Calculations on tetragonal Sr<sub>2</sub>GaTaO<sub>6</sub> in I4/m, no. 87 with HSE yield a lattice contribution to the a-axis thermal conductivity at room temperature (HSE06 + BTE) of 3.75 W/m·K, a lattice thermal conductivity along the b axis at room temperature from the Boltzmann transport equation with HSE06 of 3.75 W/m·K, a component of the lattice thermal conductivity tensor along c at room temperature (DFT-HSE06, BTE) of 4.66 W/m·K, a κ-weighted median phonon MFP (HSE06, BTE, 300 K) of 2.9 nm, an isotropic average of κ<sub>l</sub> at room temperature in the absence of isotopic disorder (HSE06 Boltzmann transport calculation) of 4.06 W/m·K and a four-phonon scattering rate normalized to the total rate for heat-carrying phonons at room temperature (BTE at the HSE06 level) of 15.0 %.